[HSE06] Ga2 Ti1 Zr2 (P4/mbm, tetragonal): D(E) averaged from about 0.4 eV below to about 0.4 eV above EF = 0.388 states/eV per atom, spin polarization P close to the Fermi level = 13.50 %, max. Γ phonon freq. (computed cell) = 280.1 1/cm, highest spin moment of any atom = 1.355 μB
[r2SCAN] Al2 B2 O7 Sr1 (R-3c, rhombohedral): electronic contribution to the dielectric constant = 2.36, refractive index (RI) = 1.54, Δn = 0.070, electronic zero-frequency reflectivity R(0) = 0.045, αe = 12.5 Å³ per formula unit, maximum polar LO phonon wavenumber = 1406 1/cm
[HSE06] Al6 Co1 Ge2 (P-62m, hexagonal), P-62m ordered phase, 42% dissimilar pairs (remark: doubtful: it includes the strain energy of another functional's geometry): formation energy = 0.04 eV atom⁻¹
[r2SCAN+rVV10] Au1 Cl5 (Cmcm, orthorhombic): calculated band gap Eg = 0.87 eV
[r2SCAN+DMFT at 600 K with J = 0.44 eV and a fixed double counting] Co4 Pd5 (I4/mmm, tetragonal), j: 0.44, double counting: fixed, bands: r2scan, kelvin: 600: proportion of states on the magnetic ions at the poorer edge of the DMFT band gap, defined as 0 if the gap is absent or set by a broad band = 0.00 %
[r2SCAN+D3(BJ)-ATM] B2 Ga1 Rh2 (I4/mmm, tetragonal): D(E) averaged from about 0.2 eV below to about 0.2 eV above EF = 0.304 states/eV per atom, Drude ħω_p (rms average over x, y and z) = 4.357 eV, bare in-plane plasma frequency ωp,ab = 4.983 eV, ħω_p,c = 2.698 eV, orientation-averaged ρλ product = 13.27 10⁻¹⁶ Ω m², in-plane ρ0 × λ (⊥ c) = 10.02 10⁻¹⁶ Ω m²
[BEEF-vdW] K1 Rh1 S2 (R3m, rhombohedral): hole effective mass (harmonic mean over directions) = 1.471 m_0, modulus of rigidity (Hill average) = 32.78 GPa, Hill-averaged Young's modulus = 83.59 GPa, second-order elastic constant C11 = 123.6 GPa, second-order elastic constant C12 = 45.23 GPa
[PET-OMAD-S (machine-learned potential)] NaRhS2 (R3m): formation energy = -0.79 eV atom⁻¹
[r2SCAN with hybrid band edges] a-Y₀.₉Mg₀.₁O₁.₄₅/4H-SiC interface (remark: a learned potential made the glass): ΔEv (barrier for holes) = 2.51 eV
[r2SCAN+rVV10] Cl6 Ir1 K2 Na1 (I4/m, tetragonal): NN Ir–Cl separation = 2.35 Å, NN Na–Cl separation = 2.67 Å, NN K–Cl separation = 3.18 Å
[HSE06+BSE] Al1 Ba1 F1 O4 Sr2 (I4/mcm, tetragonal): binding energy of the lowest zero-momentum exciton = 0.707 eV, index of refraction n at a wavelength of 589 nm accounting for electron-hole attraction = 1.903
[r2SCAN] Ag1 Ge1 O6 Te1 (C2/c, monoclinic), temp. 600 K: upper cut-off frequency enclosing 50% of the integrated spectral thermal conductivity κ(ω) = 65 1/cm, upper cut-off frequency enclosing 90% of the integrated spectral thermal conductivity κ(ω) = 198 1/cm
[r2SCAN with HSE06 band edges] GaAl3N4 (P-43m), interstitial H, in the growth that favours it most: defect formation energy at the valence band maximum (q = +1) = -0.34 eV, defect formation energy at the valence band maximum (q = 0) = 3.62 eV, defect formation energy at the valence band maximum (q = -1) = 5.81 eV
[r2SCAN] Co1 I2 O6 (P2₁, monoclinic): Co magnetic moment = 2.56 μB
[r2SCAN] Fe2 Pd1 Ti3 (P4/mmm, tetragonal), +1% (001) biaxial strain: D(E) averaged from about 0.2 eV below to about 0.2 eV above EF = 0.614 states/eV per atom, strain-induced change in total energy = 2.151 meV/atom, half-trace of the in-plane stress tensor (compression negative) = 2.670 GPa
[r2SCAN] Mo1 Si1 Zr1 (Pmmn, orthorhombic): formation energy = -0.69 eV atom⁻¹
[r2SCAN with HSE06 band edges] Ba3 P6 Si4 (P2₁/m, monoclinic), O dopant on a P site (O_P), 4f position, fractional coordinates 0.29, 0.0, 0.18: transition level ε(+1/0) measured from the VBM = 1.07 eV, transition level ε(+1/0) measured down from the CBM = 0.01 eV
[r2SCAN] Fe4 Ti11 Zn9 (Cmmm, orthorhombic): net magnetization = 0.18 μB per atom
[r2SCAN with HSE06 band edges] Al4 O15 Sr6 Y2 (C2, monoclinic), N dopant on an O site (N_O), 2a (0, 0.5, 0), allowed μi giving the lowest defect ΔHf: ΔHf (EF = E_VBM + Eg/2) = 1.67 eV
[r2SCAN with HSE06 band edges] AgNiSbS3 (P212121), Sn on Sb's site: no. of unpaired e⁻ (charge 0) = 1, no. of unpaired e⁻ (charge -1) = 0.00
[PBEsol] ordered BiAl₀.₅Ga₀.₅O₃ (Cm, monoclinic): average volume per atom = 12.4 Å³/atom
[HSE06 with spin–orbit coupling] LiGeBO4 (I-4), electrons: (PF/τ)_max (300 K) = 3.1 ×10¹⁰ W/(m K² s), (PF/τ)_max (600 K) = 8.6 ×10¹⁰ W/(m K² s), (PF/τ)_max (900 K) = 15 ×10¹⁰ W/(m K² s)
[r2SCAN+rVV10 shifted to the HSE06 gap] C₂₁H₁₅ClO₂S (P-1, triclinic): static index of refraction (electronic only) = 1.90, electronic contribution to the dielectric constant = 3.59, n at 589 nm = 1.99, long-wavelength birefringence = 0.440, birefringence at a wavelength of 589 nm = 0.560, νd = 11
[PBEsol] As2 Fe1 Pd1 Sr1 (F222, orthorhombic), under uniaxial strain of +1.6% in the [001] direction: maximum first-shell bond length around strontium = 3.511 Å, mean transverse strain ε_trans = -0.498 %